Simulation summary

* yttrium vanadate (P4/nbm): SCAN (remark: doubtful: it includes the strain energy of another functional's geometry) E − E(I41/amd) 70.71 meV per atom